Simulation summary

Q: What does HSE06 give for the lead mercury sulfide PbHg₂S₃ in Cc (remark: doubtful: it relaxed to a cell whose proportions differ from the given one's by over 8%)?
A: The unit cell volume is 681.7 Å³ and the number of formula units Z is 4.

Task: estimate the r2SCAN+D3 result for orthorhombic YF₃ in Pnma.
Answer: cell volume 189.9 Å³, number of formula units Z 4 and volume per atom 11.87 Å³

Q: What does PBEsol give for intermetallic WMo in Cmmm?
A: The cell volume is 62.16 Å³, the number of atoms in the cell is 4 and the volume per atom is 15.54 Å³.

Q: What does SCAN give for BaCI in P-3m1?
A: The conventional cell volume (6 atoms) is 222.5 Å³ and the volume per atom is 37.09 Å³.

Task: estimate the HSE06+D3 result for CdTe in Pa-3.
Answer: unit cell volume (16 atoms) 481.9 Å³ and volume per atom 30.12 Å³

Q: What does r2SCAN+D3(BJ) give for Sb₄O₂S₂TeSe in Cm?
A: The cell volume is 477.3 Å³ and the number of formula units Z is 2.

Q: What does LAK give for intermetallic ZrVW₄ in F4̄3m?
A: The unit cell volume (Z = 4) is 428.0 Å³.

Q: What does HSEsol give for the palladium antimonide PdSb₂ in Fm3̄m?
A: The unit cell volume is 276.1 Å³ and the number of formula units Z is 4.

Q: What does r²SCAN give for ZrCoP in Pnma?
A: The volume of the unit cell (12 atoms) is 165.5 Å³.

Q: What does r²SCAN give for Pd4Au3Ga in I4/mmm?
A: The unit cell volume (Z = 2) is 252.3 Å³ and the volume per atom is 15.77 Å³.

Task: estimate the r²SCAN result for the zinc indium tin nitride ZnIn₂SnN₄ in Pc.
Answer: cell volume 232.0 Å³ and number of atoms in the cell 16

Task: estimate the r²SCAN result for intermetallic SrLa₂Hg₆ in P6/mmm.
Answer: unit-cell volume 243.5 Å³, number of atoms in the cell 9 and volume per atom 27.06 Å³

Q: What does r2SCAN+rVV10 give for GeTa4Te4 in Pbam?
A: The unit cell volume (Z = 4) is 954.7 Å³ and the volume per atom is 26.52 Å³.

Q: What does r²SCAN give for Y₂Ir₂Ge₃As in Immm?
A: The unit-cell volume (Z = 4) is 606.7 Å³ and the volume per atom is 18.96 Å³.

Task: estimate the BEEF-vdW result for the tungsten molybdenum carbide WMo₃C₄ in P6̄m2.
Answer: unit cell volume 83.77 Å³ and number of formula units Z 1

Task: estimate the PBEsol result for Sr₆AsP₂At₃ in C2/c.
Answer: cell volume V (48 atoms) 1681 Å³ and volume per atom 35.03 Å³

Task: estimate the HSE06 result for the sodium aluminum fluoride NaAlF₄ in Cmcm.
Answer: volume of the unit cell (Z = 4) 288.2 Å³

Task: estimate the r2SCAN+D3(BJ)-ATM result for LaIn₂O₄I in P4/mmm.
Answer: volume of the conventional unit cell (Z = 1) 146.0 Å³

Task: estimate the SevenNet-0 (machine-learned potential) result for HfW3C2 in P63/mmc.
Answer: cell volume 165.2 Å³ and number of atoms in the cell 12

Task: estimate the r²SCAN result for Be2TaN3 in Cc.
Answer: unit-cell volume 231.6 Å³, number of formula units Z 4 and volume per atom 9.650 Å³

Q: What does r2SCAN+U give for BaCuHg2F8 in P-1?
A: The volume of the conventional unit cell (12 atoms) is 183.4 Å³ and the volume per atom is 15.28 Å³.

Task: estimate the PET-OMat-S (machine-learned potential) result for intermetallic IrCo₂Ni in P6̄m2.
Answer: unit cell volume (Z = 1) 48.35 Å³

Task: estimate the PET-OMat-S (machine-learned potential) result for TiSi2C3 in I-4m2.
Answer: cell volume V (12 atoms) 137.3 Å³

Task: estimate the r²SCAN result for the niobium palladium silicide Nb₃Pd₄Si₄ in Immm.
Answer: conventional cell volume (22 atoms) 335.5 Å³

Task: estimate the r²SCAN result for the tantalum platinum carbide Ta₈Pt₂C₇ in R3̄m.
Answer: cell volume (hexagonal axes) 621.2 Å³, number of atoms in the cell 51 and volume per atom 12.18 Å³

Q: What does mBEEF give for Ga₃In₂As₄Sb in Imm2?
A: The unit cell volume is 525.1 Å³ and the number of formula units Z is 2.

Task: estimate the PET-OMat-S+D3(BJ) (machine-learned potential) result for the potassium sodium lithium phosphide K₄NaLiP₂ in C2/m.
Answer: unit cell volume (32 atoms) 885.0 Å³

Task: estimate the PBEsol result for the magnesium cadmium zinc selenide MgCdZn₃Se₅ in Imm2.
Answer: unit-cell volume 484.7 Å³ and number of formula units Z 2

Task: estimate the r2SCAN+D3(BJ) result for P in Im3̄m.
Answer: volume of the conventional unit cell (2 atoms) 27.85 Å³

Task: estimate the r²SCAN result for NaCl-type HfB.
Answer: conventional cell volume (Z = 4) 112.1 Å³

Q: What does HSE06 give for kesterite Cu2CdGeSe4 in I-4?
A: The unit-cell volume (Z = 2) is 376.1 Å³.

Task: estimate the OFR2 result for intermetallic NaMgAu₂In₂ in P3̄m1.
Answer: unit cell volume 121.8 Å³ and number of formula units Z 1